Calculated properties

Calculations on Zn(OCN)2 [P-3m1] with r²SCAN+rVV10 yield a volume of the unit cell (7 atoms) of 85.68 Å³ and a volume per atom of 12.24 Å³.

Calculations on VInO4-III with DFT-LDA yield a unit cell volume (24 atoms) of 313.5 Å³.

With DFT (r2SCAN), we obtain for Mg2HgZn3S6 [P3m1] a unit cell volume (12 atoms) of 258.9 Å³.

Calculations on Cr2PbCaO8 [P-3m1, #164] with DFT (r2SCAN) yield a conventional cell volume (12 atoms) of 196.8 Å³.

Calculations on AlFe3H [Pm-3m, #221] with MACE-MPA-0 (machine-learned potential) yield a unit cell volume (Z = 1) of 49.05 Å³.

With PBE+D3(BJ), we obtain for TiTe2 [C2/m, #12] a unit-cell volume of 150.7 Å³ and a number of atoms in the cell of 6.

Calculations on Cu5Si3 [P21/m, #11] with DFT (r2SCAN) yield a volume of the conventional unit cell (Z = 10) of 1040 Å³.

With DFT (r2SCAN), we obtain for Cu4FeSe3S [Cm, #8] a volume of the unit cell of 333.2 Å³ and a number of atoms in the cell of 18.

Calculations on CaK2Te2 [Ibam, #72] with r²SCAN+SOC yield a unit cell volume (Z = 4) of 864.0 Å³.

With DFT (PBE), we obtain for Pd14Co6Sb7 [R-3, #148] a volume of the unit cell (hexagonal axes) of 1296 Å³ and a number of atoms in the cell of 81.

Calculations on GaCdPd6 [P-6m2, #187] with hybrid DFT (HSE06) yield a unit cell volume of 123.3 Å³ and a number of atoms in the cell of 8.

With MACE-MPA-0 (machine-learned potential), we obtain for ScAlO3 [Imma] a unit cell volume of 194.7 Å³ and a number of atoms in the cell of 20.

Calculations on Mn4TiSc [P4/mmm, #123] with PET-OMat-S (machine-learned potential) yield a volume of the conventional unit cell of 79.83 Å³ and a number of atoms in the cell of 6.

Calculations on Cu2ZnBr2I2 [P1] with PET-MAD-S 1.6 (machine-learned potential) yield a cell volume V of 197.3 Å³ and a number of formula units Z of 1.

With hybrid DFT (HSE06), we obtain for Fe4Pt3 [R3, #146] a unit-cell volume (hexagonal axes) of 300.6 Å³ and a number of atoms in the cell of 21.

Calculations on Os6HfGd2 [R-3m, #166] with DFT (r2SCAN) yield a cell volume V (hexagonal axes, Z = 6) of 947.7 Å³.

Calculations on Ag2CaLi2As2 [R-3m, #166] with DFT (PBEsol) yield a cell volume V (hexagonal axes, Z = 3) of 381.2 Å³.

With r²SCAN+D3, we obtain for perovskite CrSmO3 a volume of the unit cell (Z = 4) of 223.6 Å³.

Calculations on Co3Li2F8 [R-3m, #166] with rev-vdW-DF2 yield a unit cell volume (hexagonal axes, Z = 3) of 449.6 Å³ and a volume per atom of 11.53 Å³.

With SCAN, we obtain for A15 Mo3Ga [Pm-3n] a unit cell volume (Z = 2) of 119.9 Å³.

Calculations on RuFe7 [Im-3m, #229] with DFT-LDA yield a unit-cell volume of 174.3 Å³ and a number of atoms in the cell of 16.

With HSEsol, we obtain for Al3ZnCu2PdRh [R3m, #160] a cell volume (hexagonal axes) of 313.7 Å³ and a number of formula units Z of 3.

Calculations on In5AlSb6 [P-4m2] with DFT (r2SCAN) yield a unit cell volume (Z = 1) of 409.8 Å³.

With DFT (r2SCAN), we obtain for AlCd2 [Immm, #71] a unit-cell volume of 122.5 Å³ and a number of formula units Z of 2.